DFT results

formula, space group, functional, ΔE_hull [meV per atom], E_coh per atom [eV per atom], DOS at EF [per eV per atom], Sommerfeld constant without mass enhancement [mJ/(mol K²)], density [g/cc], spin-orbit-corrected formation energy per atom [eV per atom]
GaPtCu2, No. 59, r2SCAN meta-GGA, 26, 4.41, 0.28, 2.68, 12.4, -0.311
NiHfSc, No. 62, r2SCAN meta-GGA, 0.0, 5.38, 0.58, 4.11, 8.45, -0.374